When C4H6O2 (space group P21/c) is calculated with HSE06+D3, the cell volume (Z = 4) is 438.3 Å³.